crystal	symmetry	theory	remark	result
Y2Ni2Al	No. 71	r2SCAN	-	unit cell volume 186.9 Å³; number of formula units Z 2; volume per atom 18.69 Å³
Pt4CuSb3	No. 123	r2SCAN+rVV10	-	unit cell volume (Z = 1) 173.3 Å³; volume per atom 21.66 Å³
BaSr2Ti3O9	Cmmm	r2SCAN	-	unit cell volume (30 atoms) 367.5 Å³
Zr3CoNi2Al3	No. 189	BEEF-vdW	-	unit cell volume 144.7 Å³; number of formula units Z 1
MgMn4Te5	No. 129	r2SCAN	-	unit cell volume (20 atoms) 595.0 Å³; volume per atom 29.75 Å³
NiAu3	No. 12	r2SCAN	-	unit cell volume (8 atoms) 127.3 Å³; volume per atom 15.92 Å³
Ag5Sn	R32	vdW-DF3-opt2	-	unit cell volume (hexagonal axes, Z = 3) 323.6 Å³; volume per atom 17.98 Å³
Au3Ag4	No. 139	PET-OMat-S (machine-learned potential)	-	unit cell volume 252.0 Å³; number of atoms in the cell 14
LaF3	No. 221	PBE	-	unit cell volume (Z = 1) 103.3 Å³; volume per atom 25.82 Å³
CaHe2SnF6	No. 225	r2SCAN	-	unit cell volume (40 atoms) 599.9 Å³; volume per atom 15.00 Å³
COSe	No. 160	PET-OMAD-S+D3(BJ) (machine-learned potential)	-	unit cell volume (hexagonal axes, 9 atoms) 194.2 Å³
NdTa3O9	No. 11	r2SCAN	-	unit cell volume 334.6 Å³; number of formula units Z 2
1T-NbTe2	P-3m1	HSE06+D3(BJ)	-	unit cell volume 71.74 Å³; number of formula units Z 1; volume per atom 23.91 Å³
CsAc(CO3)2	No. 15	r2SCAN	-	unit cell volume 634.0 Å³; number of formula units Z 4; volume per atom 15.85 Å³
GaSeBr	No. 58	r2SCAN+rVV10	-	unit cell volume (Z = 4) 329.4 Å³
BaPbHf2O6	Pmm2	PBE	-	unit cell volume (Z = 1) 146.5 Å³
GePtS3Se	Pm	r2SCAN+rVV10	-	unit cell volume 121.0 Å³; number of atoms in the cell 6; volume per atom 20.17 Å³
NiMnS2	No. 26	r2SCAN+rVV10	-	unit cell volume (Z = 2) 148.6 Å³; volume per atom 18.58 Å³
BaCu2GeS4	No. 152	r2SCAN+D3(BJ)-ATM	-	unit cell volume (24 atoms) 512.0 Å³
Nb2BN	Cmcm	r2SCAN	-	unit cell volume (16 atoms) 176.6 Å³
Sc2N3	No. 164	LDA	doubtful: it relaxed to a cell whose proportions differ from the given one's by over 8%	unit cell volume (Z = 1) 54.74 Å³; volume per atom 10.95 Å³
Mg2HgZnS4	No. 121	PBEsol	-	unit cell volume (16 atoms) 356.5 Å³
Al3As2Sb	P3m1	PBEsol	-	unit cell volume (Z = 1) 149.6 Å³
Ba3Zn6Si4TeO20	C2/m	r2SCAN	-	unit cell volume 901.0 Å³; number of atoms in the cell 68